kesterite ZnCu2GeS4 / r2SCAN / average electron effective mass 0.22 mₑ
C13H10N4S (space group C2/c) / r²SCAN+rVV10 / average electron effective mass 3.40 mₑ
YAuSe2 (space group Ama2) / r2SCAN / average electron effective mass 0.35 mₑ
triclinic C7H13N3 (space group P-1, no. 2) / r²SCAN+rVV10 / average electron effective mass 1.60 mₑ
LaCuMgTe3 (space group P21/m) / r²SCAN+rVV10 / average electron effective mass 0.44 mₑ
beta-VAg3O4 / r2SCAN / average electron effective mass 0.68 mₑ
monoclinic C9H6N2O3 (space group P21/c, no. 14) / r²SCAN+rVV10 / average electron effective mass 22.00 mₑ
orthorhombic Zn3O2H2F4 (space group Pnnm, no. 58) / r2SCAN / average electron effective mass 0.43 mₑ
rhombohedral SrBaSbCl (space group R3m, no. 160) / HSE06 / average electron effective mass 0.44 mₑ
langasite-type Ba3Zn3TeO14P2 / r2SCAN / average electron effective mass 0.54 mₑ
rhombohedral FeLa2LiO6 (space group R-3, no. 148) / PBEsol (remark: not the ground state) / average electron effective mass 1.12 mₑ
monoclinic C8H6S2 (space group P21/c, no. 14), +1.5% [001] uniaxial strain, lateral dimensions fixed / HLE17 / average electron effective mass 3.88 mₑ
hexagonal ordered AuGa0.5Al0.5O2 (space group P-6m2, no. 187) / r2SCAN / average electron effective mass 0.55 mₑ
hexagonal La2O3, shear strain of +3.6% between the [0001] and [1-100] directions / r2SCAN (remark: doubtful) / average electron effective mass 1.31 mₑ
hexagonal CuBiO2 (space group P63/mmc, no. 194) / r2SCAN / average electron effective mass 0.44 mₑ
Gd3Al4AmO12 (space group Pm) / r2SCAN / average electron effective mass 8.00 mₑ
orthorhombic CoPS (space group Pmn21, no. 31) / HSE12s / average electron effective mass 0.70 mₑ
orthorhombic Sn3RbAs3 (space group Pnma, no. 62) / r²SCAN+rVV10 / average electron effective mass 0.31 mₑ
KLiCuBr3 (space group C2/m) / r²SCAN+rVV10 / average electron effective mass 0.39 mₑ
orthorhombic NiC6N2H4Br2 (space group Pmc21, no. 26) / r²SCAN+rVV10 / average electron effective mass 3.60 mₑ
monoclinic P2Te3O11 (space group P21/c, no. 14) / r2SCAN / average electron effective mass 2.20 mₑ
monoclinic Sn3K2Cl8 (space group C2/m, no. 12) / r²SCAN+rVV10 / average electron effective mass 0.96 mₑ
CaSn4Se5 (space group Immm) / r²SCAN+rVV10 / average electron effective mass 0.20 mₑ
triclinic Ca(OH)Cl·4H2O (space group P-1, no. 2) / r²SCAN+rVV10 / average electron effective mass 0.51 mₑ